According to r2SCAN+rVV10 with HSE06 band edges, H in an interstitial position (H<sub>i</sub>) in KSb [P2<sub>1</sub>/c, no. 14] (in the growth that favours it most) has a defect formation energy at mid-gap of 1.49 eV.